First-principles data

Calculations on Ge3ZrO8 (P-42m) with PBEsol yield a calculated E_g of 1.70 eV.

Calculations on Hf6Al6N (Fd-3m) with r²SCAN yield a bulk modulus of 137 GPa.

Calculations on the YGe3 (021)/CaSnF6 (01-12) interface with r2SCAN+rVV10 yield a shortest nearest-neighbor distance across the interface of 2.28 Å and a dipole potential step across the interface of -0.34 eV.

Calculations on HoAl3C3 (P6_3/mmc) with r²SCAN yield an electron effective mass of 0.31 m_0.

With r2SCAN+rVV10, we obtain for Sb(SeO3)2 (R3) a DOS at E_F of 0.24 per eV per atom.

Calculations on CdBiS2I (C2/m) (on the lattice of MgBiS2I) with HSE06 (remark: without LO-TO splitting) yield a maximum zone-center phonon frequency (no LO-TO splitting) of 309 cm⁻¹.

With r²SCAN, we obtain for PtAg2Zn5 (I4/mmm) a resistivity × MFP, worst axis of 11.9 ×10⁻¹⁶ Ω m².

With r2SCAN+U, we obtain for GdCrSeO6 (P-31c) an electric field gradient V_zz at Gd of -12.2 ×10²¹ V/m², an EFG asymmetry parameter η at the Gd site of 0.00, an unsigned quadrupole coupling constant (QCC) of Gd of 375 MHz, a highest Gd NQR frequency of 187 MHz, an electric field gradient V_zz at Cr of 1.64 ×10²¹ V/m² and an EFG asymmetry parameter η at the Cr site of 0.03.

Calculations on Er2Cu2O5 (Pna2_1) with r2SCAN and HSE06 yield an ω_LO,max of 647 cm⁻¹.

With GFN1-xTB (tight binding), we obtain for Al3P2As (P3m1) a lowest zone-center optical phonon frequency (negative if imaginary) of 60.25 cm⁻¹.

With r²SCAN, we obtain for Ca2NiAl3 (P6_3/mmc) a minimum Ni–Al interatomic distance of 2.64 Å and a minimum Ca–Al interatomic distance of 3.13 Å.

Calculations on a Na–Mg defect pair (Na(Cu)–Mg(Cu)) in cuprite (Cu2O) with HSE06 (remark: shallow levels aren't counted) yield a highest stable charge state q_max of 1 e.

With r²SCAN, we obtain for Mg4InGa3 (P4/mmm) an ε_2 at 0.5 eV excluding the intraband (Drude) term of 94, an ε_2 at 0.75 eV excluding the intraband (Drude) term of 23, an ε_2 at 1 eV excluding the intraband (Drude) term of 10, an ε_2 at 1.25 eV excluding the intraband (Drude) term of 5.2, an ε_2 at 1.5 eV excluding the intraband (Drude) term of 2.9 and an ε_2 at 2 eV excluding the intraband (Drude) term of 1.2.

With r²SCAN, we obtain for a Pb-for-Bi substitution in IrBiSe (P2_13) (1 in 8) (remark: doubtful) a substitution energy of 0.61 eV.

Calculations on BaCaTi2O6 (I4mm) with HSE06 (remark: without LO-TO splitting) yield a maximum zone-center phonon frequency (no LO-TO splitting) of 845 cm⁻¹.

With r²SCAN, we obtain for EuPdIn2 (Cmcm) a μ_0M_s of 0.88 T and a spin polarization at E_F of 44 %.

With r²SCAN, we obtain for Hg2GeSiP4 (I-4) a u_rms,∥c(Hg, 298 K) of 0.133 Å, a r.m.s. amplitude of thermal vibration of Hg transverse to the c-axis at T = 298 K of 0.125 Å, a u_rms,∥c(Ge, 298 K) of 0.084 Å, a r.m.s. amplitude of thermal vibration of Ge transverse to the c-axis at T = 298 K of 0.085 Å, a u_rms,∥c(Si, 298 K) of 0.083 Å and a r.m.s. amplitude of thermal vibration of Si transverse to the c-axis at T = 298 K of 0.084 Å.

Calculations on TiSi(100) surface (Cmmm) (12.6 Å film) with r2SCAN+rVV10 yield a calculated E_g of 0.00 eV. Experiment gives bulk TiSi (Pnma) a band gap of 0 eV (metallic, no gap).

Calculations on Sr2CaMg3 (P4/mmm) with r²SCAN yield a formation enthalpy of -0.06 eV atom⁻¹.

With r²SCAN, we obtain for Ca2InSbO6 (C2/m) (remark: has imaginary modes; without LO-TO splitting) a maximum zone-center phonon frequency (no LO-TO splitting) of 746 cm⁻¹.

With r2SCAN+D4, we obtain for PF3 (Ama2) a calculated E_g of 6.20 eV.

With r²SCAN, we obtain for LaCu4P3 (P4/nmm) a shear modulus G of 58.9 GPa, a Young modulus of 151 GPa, a Poisson's ratio ν of 0.28, a density of 6.56 g/cm3, a bulk modulus (K) of 115 GPa and an elastic anisotropy index Aᵁ of 0.26.

Calculations on WNi4 (Immm) with MACE-MPA-0 (machine-learned potential) yield a Debye temperature derived from elastic moduli of 400.4 K.

With r2SCAN+U, we obtain for Ba3Fe2O6 (I4/mmm) (at 600 K) a phonon frequency at which cumulative κ_lat reaches 50% of the total of 57 cm⁻¹ and a phonon frequency at which cumulative κ_lat reaches 90% of the total of 302 cm⁻¹.